| compound | symmetry | system | method | result |
|---|---|---|---|---|
| Co2MnGa0.25Sb0.75 | Fm-3m, no. 225 | random mixed crystal | r2SCAN | energy of mixing -9.9 meV/atom; interaction parameter of mixing Ω_mix -0.211 eV per shared site; total spin moment per atom 1.38 μB/atom; mass density 9.12 g/cc; departure of the cell volume from Vegard's law (positive if larger) -0.1 % |
| La0.125Y0.875VO4 | I41/amd | random alloy | r2SCAN | energy of mixing 4.6 meV/atom; interaction parameter of mixing Ω_mix 0.254 eV per shared site; mass density 4.29 g/cc; departure of the cell volume from Vegard's law (positive if larger) 0.0 % |
| Sn0.119Ge0.881O2 | P42/mnm | random alloy | r2SCAN | energy of mixing 20.6 meV/atom; interaction parameter of mixing Ω_mix 0.588 eV per shared site; mass density 6.33 g/cc; departure of the cell volume from Vegard's law (positive if larger) 0.2 % |
| Cr3Ge0.5Ir0.5 | Pm-3n, no. 223 | random mixed crystal | r2SCAN | energy of mixing -13.4 meV/atom; interaction parameter of mixing Ω_mix -0.215 eV per shared site; total spin moment per atom 0.00 μB/atom; mass density 8.90 g/cc; departure of the cell volume from Vegard's law (positive if larger) 3.9 % |